Q: What does r²SCAN+rVV10 give for Pm-3m CsPbF3(110) on Pm-3m BaSnO3(110)?
A: The work of separation is 1.24 J/m², the closest atomic contact across the interface is 2.06 Å and the potential step due to the interface dipole is -0.868 eV.

Q: What does r²SCAN+rVV10 give for SnO (001) (P4/nmm) on Y₃TaO₇ (010) (C222₁)?
A: The work of separation is 0.56 J/m², the closest atomic contact across the interface is 3.00 Å and the potential step due to the interface dipole is -0.02 eV.

Q: What does r²SCAN+rVV10 give for ZrNi₃ (101̄0) (P6₃/mmc) on PbSe (111) (Fm3̄m), coincidence cell 2 (remark: this method failed a lab check: work of separation)?
A: The work of separation is 2.18 J/m².

Q: What does r²SCAN+rVV10 give for Al (100) (Fm3̄m) on GeAsSe (001) (Pnna) (remark: this method failed a lab check: work of separation)?
A: The work of separation is 0.427 J/m².